Computed values

Task: estimate the r2SCAN+rVV10 result for TlGaGeTe3 (Cmcm).
Answer: onset of interband transitions 0.64 eV, αs (opaque sample) 52 %, visible transmittance T_vis at a film thickness of 10 nm 18 %, hyperbolic bandwidth 0.00 eV and interband ε2 averaged over 800–2500 nm 3.7